DFT results

Q: What does G0W0 from r²SCAN give for orthorhombic InSbSe₃ (Pnma)?
A: The G0W0 Fermi surface complexity factor for electrons is 2.9, the electron effective mass m* from single-shot GW along the axis of smallest mass is 0.19 mₑ, the electron effective mass m* from one-shot GW along the axis of largest mass is 1.25 mₑ, the assured G₀W₀ conduction-band complexity factor is 2.9 and the assured m*_DOS,e (G₀W₀) is 0.78 mₑ.